Calculated properties

r2SCAN predicts that YMo2Ge2C (space group P4/mmm) has a convex hull distance ΔE_hull of 79 meV atom⁻¹, a cohesive energy per atom of 5.50 eV/atom, a Fermi-level density of states of 0.49 per eV per atom, an unrenormalized Sommerfeld coefficient γ_0 of 6.90 mJ/(mol K²) and a theoretical density of 7.46 g/cm^3. r2SCAN gives RuPdGaAl (space group Pmmm) a convex hull distance ΔE_hull of 26 meV atom⁻¹, a cohesive energy per atom of 4.91 eV/atom, a Fermi-level density of states of 0.27 per eV per atom, an unrenormalized Sommerfeld coefficient γ_0 of 2.56 mJ/(mol K²) and a theoretical density of 9.23 g/cm^3. r2SCAN gives MgAg12Ga3 (space group P4/mmm) a convex hull distance ΔE_hull of 29 meV atom⁻¹, a cohesive energy per atom of 2.81 eV/atom, a Fermi-level density of states of 0.31 per eV per atom, an unrenormalized Sommerfeld coefficient γ_0 of 11.7 mJ/(mol K²) and a theoretical density of 9.29 g/cm^3. r2SCAN predicts that AgAuZn4 (space group C2/m) has a convex hull distance ΔE_hull of 64 meV atom⁻¹, a cohesive energy per atom of 2.10 eV/atom, a Fermi-level density of states of 0.21 per eV per atom, an unrenormalized Sommerfeld coefficient γ_0 of 2.94 mJ/(mol K²), a theoretical density of 10.37 g/cm^3 and a ΔE_f with SOC of -0.076 eV/atom.